{"compound": "KLiRuBr6", "space_group": "P312, no. 149", "method": "r2SCAN+rVV10", "V_zz(Br) [×10²¹ V/m²]": 38.4, "EFG asymmetry (Br)": 0.29, "magnitude of the Br quadrupole coupling constant [MHz]": 287, "highest zero-field quadrupole resonance frequency of the Br nuclei [MHz]": 145}
{"compound": "Ba6YCu3O11", "space_group": "Cm, no. 8", "method": "r2SCAN meta-GGA", "K/G": 2.29, "longitudinal speed of sound [km s⁻¹]": 4.67, "transverse speed of sound [km s⁻¹]": 2.45, "Debye sound velocity v_D [km s⁻¹]": 2.74, "Θ_D [K]": 318, "minimum lattice contribution to the thermal conductivity [W m-1 K-1]": 0.81}
{"compound": "LiInMo3O8", "space_group": "P3m1, no. 156", "system": "V_Mo center", "method": "HSE06 hybrid DFT", "(−1/−2) charge transition level above the VBM [eV]": 1.92, "(−1/−2) charge transition level below the CBM [eV]": 0.76}
{"compound": "Y2Mg17", "space_group": "R-3m, no. 166", "system": "(0001) surface, outermost layer Mg, subsurface 3 Mg", "method": "r2SCAN meta-GGA", "work function Φ [eV]": 3.86}